| compound | space group | case | theory | remark | result |
|---|---|---|---|---|---|
| K₃NaW₂O₈ | C2/c | electrons in the conduction band | r2SCAN + spin-orbit coupling | The electrons are so heavy that they may hop rather than move in bands, which the calculation assumes | 600 K Seebeck coefficient when doped to 1e+18 carriers per cubic centimeter -741 μV/K; 600 K Seebeck coefficient when doped to 1e+19 carriers per cubic centimeter -542 μV/K; 600 K Seebeck coefficient when doped to 1e+20 carriers per cubic centimeter -344 μV/K; 600 K Seebeck coefficient when doped to 1e+21 carriers per cubic centimeter -148 μV/K |
| NpPuO6Br2 | C2/m | - | r2SCAN+U | - | mean Bader atomic volume of neptunium 14.9 Å³; mean Bader atomic volume of plutonium 15.4 Å³; mean Bader atomic volume of bromine 33.4 Å³; mean Bader atomic volume of oxygen 16.9 Å³ |
| BaCuPuS₃ | Cmcm | - | DFT (r2SCAN) | - | net magnetization 0.83 μ_B/atom |
| La₃RuIn | P6₃/mmc | - | DFT (r2SCAN) | - | λ_dip (reflectance) 500 nm; dip reflectivity R_dip 46 % |